MoAl (P4/nmm)
functional: r²SCAN
conventional cell volume: 60.95 Å³
number of formula units Z: 2

CaFe2Si2 (I4/mmm)
functional: r²SCAN
unit cell volume (10 atoms): 156.1 Å³

Li3FeF6 (C2)
functional: r²SCAN+U
unit cell volume (Z = 2): 212.6 Å³

Na2LiAlI4 (I4/mmm)
functional: HSE
cell volume V (16 atoms): 530.6 Å³

Mg2Cu3Ag (R-3m)
functional: DFT-LDA
unit cell volume (hexagonal axes): 261.9 Å³
number of formula units Z: 3
volume per atom: 14.55 Å³

HfAu2Al (Fm-3m)
functional: PET-OMAD-S (machine-learned potential)
volume of the unit cell: 279.3 Å³
number of atoms in the cell: 16
volume per atom: 17.46 Å³

WNb (R$\bar{3}$m, No. 166)
functional: GGA-PBEsol
volume of the unit cell (hexagonal axes, Z = 3): 101.7 Å³

L12 TaCo3 (Pm-3m)
functional: GGA-PBEsol
volume of the unit cell (4 atoms): 46.18 Å³

InAl$_{2}$Y$_{3}$N$_{6}$ (P31m, No. 157)
functional: PET-OMat-S (machine-learned potential)
cell volume V (12 atoms): 183.0 Å³

CeCoIn5 (P4/mmm)
functional: AM05
unit cell volume: 153.6 Å³
number of atoms in the cell: 7

AlGaCu (F$\bar{4}$3m, No. 216)
functional: r²SCAN
cell volume V: 187.0 Å³
number of atoms in the cell: 12

As9Se2S4 (P-1)
functional: rev-vdW-DF2
unit-cell volume: 315.6 Å³
number of formula units Z: 1
volume per atom: 21.04 Å³

antiperovskite PbCa$_{3}$O (Pm$\bar{3}$m, No. 221)
functional: GGA-PBEsol
unit cell volume: 111.0 Å³
number of formula units Z: 1
volume per atom: 22.19 Å³

A15 PtNb$_{3}$ (Pm$\bar{3}$n, No. 223)
functional: MACE-MPA-0 (machine-learned potential)
unit cell volume (8 atoms): 140.1 Å³

Pt$_{3}$Ti (Pmmn, No. 59)
functional: r²SCAN
volume of the conventional unit cell (8 atoms): 121.2 Å³

NiRhHf$_{2}$ (P4/mmm, No. 123)
functional: optB86b-vdW
cell volume: 65.63 Å³
number of formula units Z: 1

Rh$_{5}$Co$_{3}$ (P$\bar{4}$m2, No. 115)
functional: r²SCAN
cell volume V: 107.2 Å³
number of formula units Z: 1
volume per atom: 13.40 Å³

CuSi2P3 (Imm2)
functional: PET-OMAD-S (machine-learned potential)
unit cell volume: 212.2 Å³
number of atoms in the cell: 12
volume per atom: 17.68 Å³

As$_{4}$S$_{3}$O (P1, No. 1)
functional: r²SCAN+D3(BJ)
conventional cell volume (8 atoms): 178.7 Å³

CuPt-ordered In$_{2}$PAs
functional: GGA-PBEsol
volume of the unit cell (hexagonal axes): 321.5 Å³
number of formula units Z: 3

ScLiRb$_{2}$Sb$_{2}$ (Ibam, No. 72)
functional: r²SCAN
unit-cell volume: 836.6 Å³
number of formula units Z: 4

bismuth(III) phosphate (BiPO$_{4}$) (Cmcm, No. 63)
functional: GGA-PBEsol
volume of the conventional unit cell (24 atoms): 320.0 Å³
volume per atom: 13.34 Å³

La$_{3}$Si$_{2}$N$_{3}$O$_{4}$ (Immm, No. 71)
functional: PET-OMAD-S (machine-learned potential)
unit cell volume (Z = 2): 286.1 Å³

W$_{3}$Zn$_{2}$O$_{8}$ (P6$_{3}$mc, No. 186)
functional: r²SCAN
volume of the conventional unit cell: 288.3 Å³
number of atoms in the cell: 26
volume per atom: 11.09 Å³